orthorhombic VBaOF<sub>4</sub> (Fdd2); r2SCAN+U; B/G ratio: 2.16; longitudinal wave velocity: 4.30 km s⁻¹; transverse speed of sound: 2.30 km s⁻¹; Debye velocity: 2.57 km s⁻¹; Θ<sub>D</sub>: 315 K; κ<sub>ph</sub>,min: 0.84 W/(m K)
AuSnIn2 (Pm); HSEsol (remark: doubtful: it relaxed to a cell whose proportions differ from the given one's by over 8%); average DOS within approximately ±0.2 eV of the Fermi level: 0.301 states/eV per atom; average Fermi velocity: 9.171 10⁵ m/s